First-principles data

formula  symmetry  functional  remark  result
GaNiBi₂O₆  R3  r2SCAN+U  -  max. phonon frequency 621 1/cm; highest longitudinal-optic mode frequency at the Brillouin zone centre 621 1/cm; phonon band center 295 1/cm; Debye temperature θD from the average phonon frequency 565 K; width of the widest forbidden frequency range between phonon bands 30 1/cm; ZPVE 54.8 meV/atom
VMgF₄  Cmmm  r2SCAN+U  -  max. phonon frequency 606 1/cm; highest longitudinal-optic mode frequency at the Brillouin zone centre 606 1/cm; phonon band center 306 1/cm; Debye temperature θD from the average phonon frequency 588 K; width of the widest forbidden frequency range between phonon bands 0 1/cm; ZPVE 57.0 meV/atom
Nb₃HfO₆  R3̄  r²SCAN  -  max. phonon frequency 801 1/cm; phonon band center 360 1/cm; Debye temperature θD from the average phonon frequency 690 K; width of the widest forbidden frequency range between phonon bands 21 1/cm; ZPVE 66.9 meV/atom; cV(298 K) 0.346 J/g·K
1T-VS₂  P3̄m1  r2SCAN+rVV10  has imaginary modes; may be too low, without LO-TO splitting  max. phonon frequency 408 1/cm
Ba₃SiO  Imma  r2SCAN+rVV10  has imaginary modes; may be too low, without LO-TO splitting  max. phonon frequency 323 1/cm
Fe₆Ge₅  C2/m  r²SCAN  -  max. phonon frequency 327 1/cm; phonon band center 182 1/cm; Debye temperature θD from the average phonon frequency 349 K; width of the widest forbidden frequency range between phonon bands 0 1/cm; ZPVE 33.8 meV/atom; cV(298 K) 0.366 J/g·K
Si2ON2  Cmc21  r²SCAN  -  max. phonon frequency 1228 1/cm; highest longitudinal-optic mode frequency at the Brillouin zone centre 1228 1/cm; phonon band center 609 1/cm; Debye temperature θD from the average phonon frequency 1169 K; width of the widest forbidden frequency range between phonon bands 125 1/cm; ZPVE 113.3 meV/atom